Formula; Symmetry; Theory; Result; measured
rhombohedral CsIO₃; R3m; DFT (r2SCAN); "mass density 4.96 g cm⁻³; ΔE vs. competing phases -84 meV/atom; atomization energy per atom 3.11 eV per atom"; CsIO3 (cubic, Pm-3m): density = 4.85 g/cm³
rhombohedral Ac₂GeI₂; R3̄m; r2SCAN+rVV10; "mass density 6.29 g cm⁻³; ΔE vs. competing phases -19 meV/atom; atomization energy per atom 4.39 eV per atom"; -
rhombohedral Cs₃Cr₂Cl₉; R3m; DFT (r2SCAN); "mass density 3.32 g cm⁻³; ΔE vs. competing phases 7 meV/atom; atomization energy per atom 3.41 eV per atom"; -
BaCo2O4; I-4; r2SCAN+U; mass density 4.67 g cm⁻³; -
NiMn2Cl6; P2/m; r2SCAN+U; "mass density 3.25 g cm⁻³; ΔE vs. competing phases 38 meV/atom"; -
hexagonal CaNi₃Pt₂; P6/mmm; DFT (r2SCAN); "mass density 10.87 g cm⁻³; atomization energy per atom 4.90 eV per atom; N(EF) 0.775 per eV per atom"; -
hexagonal Li₂Ti₃CuBi₃; P6₃/mcm; r2SCAN+rVV10; "mass density 8.19 g cm⁻³; ΔE vs. competing phases 74 meV/atom; atomization energy per atom 3.58 eV per atom; N(EF) 0.48 per eV per atom"; -
monoclinic NaBSe₃; Cc; r2SCAN+rVV10; "mass density 3.82 g cm⁻³; ΔE vs. competing phases 33 meV/atom; atomization energy per atom 3.62 eV per atom"; -
rhombohedral PbTiF₆; R3̄m; DFT (r2SCAN); "mass density 5.79 g cm⁻³; ΔE vs. competing phases -24 meV/atom; atomization energy per atom 4.88 eV per atom"; -
LaOs4B4; F-43m; DFT (PBE); "mass density 13.59 g cm⁻³; ΔE vs. competing phases 373 meV/atom; atomization energy per atom 6.99 eV per atom; N(EF) 0.42 per eV per atom"; -
double perovskite La₂MnFeO₆; P2₁/c; r2SCAN+U; "mass density 6.59 g cm⁻³; ΔE vs. competing phases 21 meV/atom"; -
orthorhombic PbBiO₂Cl; Cmcm; r2SCAN+rVV10; "mass density 8.34 g cm⁻³; ΔE vs. competing phases -73 meV/atom; atomization energy per atom 4.03 eV per atom"; density = 8.16 g/cm³ (perite)
orthorhombic HIO₃; P2₁2₁2₁; r2SCAN+D4; "mass density 4.79 g cm⁻³; ΔE vs. competing phases 0 meV/atom"; density = 4.63 g/cm³ (α)
molysite (FeCl₃); -; DFT (r2SCAN); "mass density 2.76 g cm⁻³; ΔE vs. competing phases -71 meV/atom; atomization energy per atom 3.23 eV per atom"; density = 2.898 g/cm³ (298 K), cohesive energy = 1180.8 kJ/mol, or 3.0595 eV per atom (298.15 K, atomisation enthalpy at 298 K)
antifluorite Li2Se; Fm-3m; r2SCAN+rVV10; "mass density 2.91 g cm⁻³; ΔE vs. competing phases -329 meV/atom; atomization energy per atom 3.40 eV per atom"; density = 2.91 g/cm³, cohesive energy = 3.34 eV per atom (heats of formation)
cubic KNa₂As; Fm3̄m; DFT (r2SCAN); "mass density 2.70 g cm⁻³; atomization energy per atom 1.98 eV per atom"; -
rhombohedral Li₅Zr₆As₈; R3̄m; DFT (r2SCAN); "mass density 5.63 g cm⁻³; ΔE vs. competing phases 40 meV/atom; atomization energy per atom 4.51 eV per atom; N(EF) 0.38 per eV per atom"; -
hexagonal Na₆MgSe₄; P6₃mc; DFT (r2SCAN); "mass density 2.88 g cm⁻³; ΔE vs. competing phases -2 meV/atom; atomization energy per atom 2.98 eV per atom"; -
CaMgSi2O6; P-1; DFT (r2SCAN); "mass density 3.05 g cm⁻³; ΔE vs. competing phases 21 meV/atom; atomization energy per atom 6.19 eV per atom"; CaMgSi2O6 (diopside, C2/c): density = 3.2 g/cm³
ErFe4Ge2; Pnnm; DFT (r2SCAN); "mass density 8.57 g cm⁻³; ΔE vs. competing phases 34 meV/atom; N(EF) 0.45 per eV per atom"; -
orthorhombic CaSbS₂Br; Pnma; r2SCAN+rVV10; "mass density 4.03 g cm⁻³; ΔE vs. competing phases 21 meV/atom; atomization energy per atom 3.85 eV per atom"; -
trigonal NbSCl; P3̄m1; vdW-DF-cx; mass density 4.63 g cm⁻³; -
rhombohedral KLaHf₂O₆; R32; DFT (r2SCAN); "mass density 7.65 g cm⁻³; ΔE vs. competing phases 4 meV/atom; atomization energy per atom 6.97 eV per atom"; -
monoclinic Cs₃Fe₂S₄; P2/m; DFT (r2SCAN); "mass density 3.74 g cm⁻³; ΔE vs. competing phases 26 meV/atom; atomization energy per atom 3.69 eV per atom"; -
Na2B4O6(C2O4); P1; DFT (r2SCAN); "mass density 2.14 g cm⁻³; ΔE vs. competing phases 71 meV/atom; atomization energy per atom 6.03 eV per atom"; -
tetragonal KNa₂AgBr₄; I4̄m2; r2SCAN+rVV10; "mass density 3.88 g cm⁻³; atomization energy per atom 3.00 eV per atom"; -
Hg3ScOF7; P3m1; r2SCAN+D4; "mass density 7.38 g cm⁻³; ΔE vs. competing phases 120 meV/atom"; -
tetragonal LiRuGe; P4/nmm; DFT (PBEsol); "mass density 6.23 g cm⁻³; N(EF) 1.03 per eV per atom"; -
orthorhombic LiAlSi₂N₄; Cmc2₁; DFT (PBE); "mass density 3.10 g cm⁻³; atomization energy per atom 5.54 eV per atom"; -
pharmacolite (CaHAsO₄·2H₂O); -; r2SCAN+rVV10; "mass density 2.84 g cm⁻³; ΔE vs. competing phases 1 meV/atom; atomization energy per atom 4.22 eV per atom"; density = 2.68 g/cm³ (pharmacolite, monoclinic)
orthorhombic TlVO₂F₂; Ama2; DFT (r2SCAN); "mass density 5.72 g cm⁻³; ΔE vs. competing phases 1 meV/atom; atomization energy per atom 4.83 eV per atom"; -
monoclinic Cs₂Ag₂F₁₃; C2; DFT (r2SCAN); "mass density 3.88 g cm⁻³; ΔE vs. competing phases 44 meV/atom; atomization energy per atom 2.49 eV per atom"; -